First-principles data

Formula, Symmetry, System, Functional, Remark, Result, experiment
Sr4Rh2TiO9, "P321, trigonal", -, r2SCAN shifted to the HSE06 gap, -, long-wavelength limit of the optical refractive index n∞ 2.14; electronic dielectric constant 4.59; optical constant n at 589 nm 2.21; long-wavelength birefringence 0.276; refractive-index anisotropy at 589 nm 0.330; Abbe's number 22, -
amorphous Si10Te50S40, -, -, r2SCAN+rVV10, a learned potential made the glass, mass density (ρ) 4.20 g/cm^3, -
ilmenite NaBiO3, R-3, -, r2SCAN, -, energy above the ground-state hull 0.0 meV/atom; atomization energy per atom 3.65 eV/atom; calculated density 6.49 g/cm^3; heat of formation with spin-orbit effects included -1.186 eV/atom, density = 6.5 g/cm³ (given as relative density)
ZrSn2Ga, I4/mmm, -, LDA, -, volume per atom 20.5 Å³ per atom, -
Hf3SnO8, "P-1, triclinic", (1-12) surface plane, r2SCAN, -, surface formation energy 1.36 J m-2, -
SbTeCl, "C2/m, monoclinic", -, r2SCAN-L, -, computed bandgap 0.47 eV, -
MgGa4, "I4/mmm, tetragonal", -, r2SCAN, -, Ga 4s PDOS at EF (states/eV/Ga atom) 0.098; Ga 4p PDOS at EF (states/eV/Ga atom) 0.23, -
Ti3V2Fe10Sn2Ge2Sb, I4/mmm, -, r2SCAN, the magnetic order is undecided, maximum magnetic moment on an individual atom 2.01 μB; net magnetization 0.00 T; magnitude of the spin polarization at the Fermi level 0.00 %, -
Mg2Al2S5, "P-3m1, trigonal", point defect Vac_Mg, r2SCAN+rVV10 with HSE06 band edges, further charges may be stable, emission linewidth at 300 K for electron capture by the -1 charge state 0.45 eV, -
SrBi2O4, "R-3m, rhombohedral", -, r2SCAN+rVV10 and r2SCAN, -, Fröhlich α (electrons) 3.31; conduction-band polaron binding energy 169 meV; polaron effective mass m*p (electron) 4.0 mₑ, -
TiO2(110) (P4_2/mnm)/ScVO4(100) interface, -, -, r2SCAN+rVV10, -, ideal work of separation (W_sep) 0.998 J m-2; shortest interatomic distance across the interface 2.02 Å; interface dipole barrier -0.123 eV, -
La2RuPt3P4, "P-4m2, tetragonal", -, r2SCAN, -, closest Pt–P contact distance 2.41 Å; closest Ru–P contact distance 2.49 Å; closest La–P contact distance 3.20 Å, -
ThTa3Ni2, "P6/mmm, hexagonal", -, r2SCAN, -, modulus of rigidity 40 GPa; tensile modulus 111 GPa, -
Zr2Sb, "I4/mmm, tetragonal", -, PBEsol, -, volume per atom 21.9 Å³ per atom, -
HfO2 (hafnium oxide), "I4/m, tetragonal", -, "PBE0, of the electrons alone, at long wavelengths", -, birefringence Δn 0.174; refractive index (RI) 1.811, HfO2 (phase not stated): refractive index = 1.95 (infrared)
SrTeSe2, Pmn21, -, r2SCAN+rVV10, -, "a-axis hole mass mh,a 0.44 mₑ; hole effective mass along the c axis 0.45 mₑ; effective mass of holes in the b direction 2.3 mₑ", -